MgCdIn4O8 (F-43m) was studied in PET-MAD-S 1.6 (machine-learned potential), where its unit-cell volume equals 746.9 Å³ and its number of atoms in the cell equals 56.
Within GGA-PBE, Nb3TiN4 (P-6m2) is found to have a unit-cell volume of 85.30 Å³ and a number of atoms in the cell of 8.
Rb2PdBr5 (P4/mmm) was studied in r²SCAN+rVV10, where its unit-cell volume (8 atoms) equals 272.0 Å³.
DyPdCd (P-62m) was studied in GGA-PBE, where its unit-cell volume (9 atoms) equals 196.9 Å³ and its volume per atom equals 21.88 Å³.
C12H8CoN2O6 (C2/c) was studied in r²SCAN+rVV10, where its unit-cell volume equals 1130 Å³, its number of atoms in the cell equals 116 and its volume per atom equals 9.740 Å³.
TlZr2N2 (I4/mmm) was studied in r²SCAN+rVV10, where its unit-cell volume (Z = 2) equals 165.3 Å³.
L10 NiFe was studied in r²SCAN, where its unit-cell volume (2 atoms) equals 22.31 Å³ and its volume per atom equals 11.16 Å³.
LiBS2O8 (Pc) was studied in r²SCAN, where its unit-cell volume (48 atoms) equals 610.6 Å³.
LiSnAs (P63mc) was studied in PET-OMAD-S (machine-learned potential) (remark: doubtful: it relaxed to a cell whose proportions differ from the given one's by over 8%), where its unit-cell volume equals 127.2 Å³ and its number of atoms in the cell equals 6.
LaPdIn2Si (I4mm) was studied in r²SCAN, where its unit-cell volume (10 atoms) equals 225.2 Å³ and its volume per atom equals 22.52 Å³.
DyNiGa4 (Cmcm) was studied in r²SCAN, where its unit-cell volume (Z = 4) equals 400.6 Å³.
Within HSE12s, Na4Ag2PSb (Amm2) is found to have a unit-cell volume of 389.4 Å³ and a number of formula units Z of 2.
dialuminum triselenide (Al2Se3) (P-3m1) was studied in r²SCAN+rVV10, where its unit-cell volume equals 108.9 Å³ and its number of formula units Z equals 1.
LaPdInGa2 (I-4m2) was studied in HSE, where its unit-cell volume equals 211.1 Å³, its number of atoms in the cell equals 10 and its volume per atom equals 21.11 Å³.
Within rev-vdW-DF2, Mo2S3Se (Pmm2) is found to have a unit-cell volume of 226.6 Å³ and a number of formula units Z of 2.
Within r²SCAN, NbV2 (Fd-3m) is found to have a unit-cell volume of 361.9 Å³, a number of atoms in the cell of 24 and a volume per atom of 15.08 Å³.
Within GGA-PBEsol, TiPdSi2 (Pmn21) is found to have a unit-cell volume (Z = 2) of 112.9 Å³.
KNaLa2Sn4O12 (Pmm2) was studied in GGA-PBE, where its unit-cell volume (20 atoms) equals 275.2 Å³.
Er2Fe2Sn (P4/mbm) was studied in GGA-PBE, where its unit-cell volume (Z = 2) equals 202.1 Å³.
titanium diphosphide (TiP2) (Pnma) was studied in r²SCAN, where its unit-cell volume (Z = 4) equals 170.6 Å³.
Ag4AlGa3S8 (C2) was studied in GGA-PBEsol, where its unit-cell volume equals 667.4 Å³ and its number of atoms in the cell equals 32.
Mg4SnGeSi2N8 (P1) was studied in GGA-PBE, where its unit-cell volume equals 190.9 Å³ and its number of atoms in the cell equals 16.
HfGaAl (P-6m2) was studied in GGA-PBEsol, where its unit-cell volume (3 atoms) equals 50.80 Å³ and its volume per atom equals 16.93 Å³.
Within r²SCAN+rVV10, Hf2SnO5 (P21/c) is found to have a unit-cell volume of 822.4 Å³ and a number of formula units Z of 8.